Computed values

Pb2HgCrO6 in P-1 by r²SCAN+rVV10 -> isochoric heat capacity (50 K) 75 J/(mol K), isochoric heat capacity (100 K) 121 J/(mol K), isochoric heat capacity (200 K) 172 J/(mol K), isochoric heat capacity (298 K) 199 J/(mol K), isochoric heat capacity (600 K) 232 J/(mol K), isochoric heat capacity (1000 K) 242 J/(mol K)
Ge4HfNi2Ti in P4mm, tetragonal by PBEsol+DMFT -> electronic heat capacity coefficient γ 12.456 mJ/(mol K²)
PdSbAs in P213 by r²SCAN -> energy above hull 11 meV/atom, cohesive energy 3.51 eV/atom, states at Fermi level 0.25 per eV per atom, unenhanced Sommerfeld coefficient 1.74 mJ/(mol K²), density 8.13 g/cm³, formation energy with spin-orbit coupling -0.332 eV/atom
NbTi2Zn3 in P4/mmm, tetragonal by PBEsol+DMFT -> electronic heat capacity coefficient γ 21.150 mJ/(mol K²)
La3Si4Zn4 in Immm, orthorhombic by r²SCAN -> energy above hull 5 meV/atom, cohesive energy 3.95 eV/atom, states at Fermi level 0.33 per eV per atom, unenhanced Sommerfeld coefficient 8.6 mJ/(mol K²), density 5.82 g/cm³
HfMoS10Ti3 in P3m1, trigonal, at the lattice parameters of HfTi3MoSe10 by PBEsol+DMFT -> electronic heat capacity coefficient γ 8.16 mJ/(mol K²)
SiTa4 in P2/c, monoclinic by PET-MAD, harmonic, at constant volume, on a structure that the potential relaxed and DFT didn't -> harmonic heat capacity at 298 K by a learned potential 116.0 J/(mol K)
amorphous Co64Ta20Hf16 by r²SCAN (remark: a learned potential made the glass) -> vibrational entropy at 300 K 4.17 k_B per atom, zero-point energy 30.3 meV/atom
Al2Co3Ni2Ti3 in C2/m, monoclinic by PBEsol+DMFT -> electronic heat capacity coefficient γ 21.31 mJ/(mol K²)
InPtTi in P6_3/mmc, hexagonal by PBEsol+DMFT -> electronic heat capacity coefficient γ 5.982 mJ/(mol K²)
ClEr3O4 in Cmcm, orthorhombic by r²SCAN, harmonic, at constant volume -> harmonic heat capacity at 298 K by r2SCAN 164.0 J/(mol K)
AlBaInTe4 in P4/nbm, tetragonal by r²SCAN+rVV10 -> isochoric heat capacity (50 K) 88.9 J/(mol K), isochoric heat capacity (100 K) 133.7 J/(mol K), isochoric heat capacity (200 K) 160.3 J/(mol K), isochoric heat capacity (298 K) 168.0 J/(mol K), isochoric heat capacity (600 K) 172.9 J/(mol K), isochoric heat capacity (1000 K) 174.3 J/(mol K)
Y3Mg3PdGa2 in P-62m by r²SCAN -> energy above hull 0.0 meV/atom, cohesive energy 3.66 eV/atom, states at Fermi level 0.57 per eV per atom, unenhanced Sommerfeld coefficient 11.97 mJ/(mol K²), density 4.85 g/cm³
Au5Cu5Pd2 in C2/m, monoclinic by r²SCAN -> energy above hull 55 meV/atom, cohesive energy 3.78 eV/atom, states at Fermi level 0.27 per eV per atom, unenhanced Sommerfeld coefficient 7.6 mJ/(mol K²), density 14.29 g/cm³, formation energy with spin-orbit coupling -0.060 eV/atom
Ag4HfSc5 in P4/mmm, tetragonal by r²SCAN -> energy above hull 27 meV/atom, cohesive energy 3.99 eV/atom, states at Fermi level 0.78 per eV per atom, unenhanced Sommerfeld coefficient 18.4 mJ/(mol K²), density 6.74 g/cm³, formation energy with spin-orbit coupling -0.195 eV/atom
FeMnSi in P-62m, hexagonal by r²SCAN -> energy above hull 12 meV/atom, cohesive energy 4.53 eV/atom, states at Fermi level 0.52 per eV per atom, unenhanced Sommerfeld coefficient 3.66 mJ/(mol K²), density 6.36 g/cm³
Fe2Ni5Pd2 in C2/m, monoclinic by r²SCAN -> energy above hull 69 meV/atom, cohesive energy 4.60 eV/atom, states at Fermi level 0.67 per eV per atom, unenhanced Sommerfeld coefficient 14.22 mJ/(mol K²), density 9.57 g/cm³
HfMoN in P4/nmm by PBEsol+DMFT -> electronic heat capacity coefficient γ 2.610 mJ/(mol K²)
Ca2PtCu in Amm2 by r²SCAN -> energy above hull 19 meV/atom, cohesive energy 4.05 eV/atom, states at Fermi level 0.33 per eV per atom, unenhanced Sommerfeld coefficient 3.16 mJ/(mol K²), density 6.09 g/cm³, formation energy with spin-orbit coupling -0.584 eV/atom
CoO4SnZn in Imma, orthorhombic by r²SCAN+U -> vibrational entropy (50 K) 7.0 J/(mol K), vibrational entropy (100 K) 30.8 J/(mol K), vibrational entropy (200 K) 85.4 J/(mol K), vibrational entropy (298 K) 134.4 J/(mol K), vibrational entropy (600 K) 240.8 J/(mol K), vibrational entropy (1000 K) 326.2 J/(mol K)
AlRh4Sc2Tl in P4/mmm, tetragonal by PBEsol+DMFT -> electronic heat capacity coefficient γ 5.600 mJ/(mol K²)
Mo5NbW6 in Immm, orthorhombic by r²SCAN -> energy above hull 19 meV/atom, cohesive energy 6.89 eV/atom, states at Fermi level 0.41 per eV per atom, unenhanced Sommerfeld coefficient 11.5 mJ/(mol K²), density 14.56 g/cm³, formation energy with spin-orbit coupling -0.016 eV/atom
As4PdS2Se6Tl2 in P-1, triclinic by r²SCAN+rVV10, harmonic, at constant volume -> harmonic heat capacity at 298 K by r2SCAN 354 J/(mol K)
magnesium wolframate (MgWO4) in F-43m, cubic, element: Mg by harmonic phonons in HSE06 (as a correction to r²SCAN's) -> ratio of the lowest phonon gap's upper edge to its lower (1 if there is no gap) by HSE06 2, zero-point energy by HSE06 73.5 meV per atom, vibrational entropy at 298 K by HSE06 144.0 J/(mol K), harmonic heat capacity at 298 K by HSE06 109.2 J/(mol K), mean frequency of Mg's vibrations by HSE06 363 cm⁻¹, mean force constant of Mg by HSE06 206 N/m; vs measured: MgWO4 (P2/c): heat capacity = 109 J/(mol K) (296.01 K); MgWO4 (monoclinic, P2/c): standard entropy = 101.17 J/(mol K) (298.15 K)
Al6Fe6Y in Immm, orthorhombic by r²SCAN -> energy above hull 0.0 meV/atom, cohesive energy 4.46 eV/atom, states at Fermi level 0.45 per eV per atom, unenhanced Sommerfeld coefficient 13.8 mJ/(mol K²), density 5.27 g/cm³
CaNiZn in Imma, orthorhombic by r²SCAN -> energy above hull 49 meV/atom, cohesive energy 2.93 eV/atom, states at Fermi level 0.59 per eV per atom, unenhanced Sommerfeld coefficient 4.20 mJ/(mol K²), density 5.31 g/cm³
Hf2NiSn in P21/m by r²SCAN -> energy above hull 140 meV/atom, cohesive energy 5.56 eV/atom, states at Fermi level 0.61 per eV per atom, unenhanced Sommerfeld coefficient 5.76 mJ/(mol K²), density 11.41 g/cm³, formation energy with spin-orbit coupling -0.405 eV/atom
Al3Ru2 in I4/mmm, tetragonal, under uniaxial strain of +1% in the [100] direction by PBEsol+DMFT -> electronic heat capacity coefficient γ 3.075 mJ/(mol K²)
RuSc2Y in Cmcm, orthorhombic by r²SCAN -> energy above hull 58 meV/atom, cohesive energy 4.94 eV/atom, states at Fermi level 0.91 per eV per atom, unenhanced Sommerfeld coefficient 8.64 mJ/(mol K²), density 5.03 g/cm³
NbSn2Ti5 in P-4m2, tetragonal by r²SCAN -> energy above hull 29 meV/atom, cohesive energy 4.87 eV/atom, states at Fermi level 0.92 per eV per atom, unenhanced Sommerfeld coefficient 17.44 mJ/(mol K²), density 6.48 g/cm³, formation energy with spin-orbit coupling -0.323 eV/atom
GeNi5 in C2/m, monoclinic by PBEsol+DMFT -> electronic heat capacity coefficient γ 32.466 mJ/(mol K²)
Ba2PdRhSn4 in Amm2, orthorhombic, pressure: 1.5 GPa by PBEsol+DMFT -> electronic heat capacity coefficient γ 8.952 mJ/(mol K²)